Computed values

When KTaSe3 (Cmc21) is calculated with DFT-HSE06, the magnetic moment is 0.00 μ_B/atom. When InTlS2 (Fd-3m, cubic) is calculated with r²SCAN+rVV10, the magnetic moment is 0.00 μ_B/atom. When Au4Ag3MgPr2 (R-3m, rhombohedral) is calculated with DFT-r2SCAN (remark: 4f moments left out), the magnetic moment is 0.00 μ_B/atom. When PdBa2 (Pnma, orthorhombic) is calculated with DFT-r2SCAN, the magnetic moment is 0.00 μ_B/atom.